First-principles data

Crystal & Space group & Functional & Result \\
\hline
Ge1 Mg1 O2 & P4mm, no. 99 & vdW-DF-cx & cell volume (Z = 1) 59.92 Å³ \\
Sn2SbCl & R-3m & r²SCAN & cell volume (hexagonal axes, 12 atoms) 361.1 Å³; volume per atom 30.09 Å³ \\
Ag1 As1 Bi1 Cl1 & R3m, no. 160 & PET-MAD-S 1.6+D3(BJ) (machine-learned potential) & cell volume (hexagonal axes) 295.1 Å³; number of formula units Z 3 \\
N3 Sc2 Ti1 & Cmmm, no. 65 & MACE-MPA-0 (machine-learned potential) & cell volume 258.7 Å³; number of formula units Z 4 \\
Sr4PBiO & I4mm & r²SCAN & cell volume (Z = 2) 411.8 Å³; volume per atom 29.42 Å³ \\
Al1 V1 W1 & P3m1, no. 156 & GGA-PBEsol & cell volume (3 atoms) 43.39 Å³ \\
In2 Lu1 Y1 & Fm-3m, no. 225 & MACE-MPA-0 (machine-learned potential) & cell volume 419.2 Å³; number of formula units Z 4 \\
Nb5 Pt1 & Cmmm, no. 65 & HSE06 & cell volume 206.4 Å³; number of atoms in the cell 12 \\
Se4 Sn3 Zn1 & R-3m, no. 166 & PET-MAD-S 1.6 (machine-learned potential) & cell volume (hexagonal axes, 24 atoms) 599.5 Å³; volume per atom 24.98 Å³ \\
GaIn3As4 & P-3m1 & HSE06 & cell volume 177.0 Å³; number of formula units Z 1 \\
Ge2 Si1 Sn3 & I-4m2, no. 119 & mBEEF & cell volume (12 atoms) 338.8 Å³ \\
As1 Ga1 In1 Sb1 & Pmm2, no. 25 & GGA-PBEsol & cell volume (8 atoms) 226.8 Å³; volume per atom 28.34 Å³ \\
Cd1 Mg2 O6 Os1 & R3, no. 146 & r²SCAN & cell volume (hexagonal axes) 337.8 Å³; number of atoms in the cell 30 \\
TiAg2Sb & P4/mmm & LDA & cell volume (4 atoms) 70.19 Å³ \\
Ti2Ni & I4/mcm & MS-B86bl & cell volume 177.8 Å³; number of formula units Z 4 \\
Zn3Ge2 & P4/mbm & MACE-MPA-0 (machine-learned potential) & cell volume 179.3 Å³; number of atoms in the cell 10 \\
wurtzite germanium carbide & - & GGA-PBEsol & cell volume 47.47 Å³; number of atoms in the cell 4 \\
Ba2TaSnO6 & P4/mmm & HSE06 & cell volume (Z = 1) 144.9 Å³; volume per atom 14.49 Å³ \\
Br2 Li5 N1 & Immm, no. 71 & rSCAN & cell volume (16 atoms) 274.2 Å³ \\
In2 N1 Sb1 & P3m1, no. 156 & SevenNet-l3i5 (machine-learned potential) & cell volume 99.62 Å³; number of atoms in the cell 4 \\
HfTiNb2N4 & P2/m & GGA-PBE & cell volume 85.62 Å³; number of formula units Z 1 \\
In2 Sb1 Se1 & P4/mmm, no. 123 & MACE-MPA-0 (machine-learned potential) & cell volume 108.8 Å³; number of atoms in the cell 4 \\
α-germanium monotelluride & - & LDA & cell volume (hexagonal axes) 158.8 Å³; number of formula units Z 3 \\
Cl1 Cs2 Cu1 & Cmcm, no. 63 & r2SCAN+rVV10 & cell volume 643.1 Å³; number of atoms in the cell 16 \\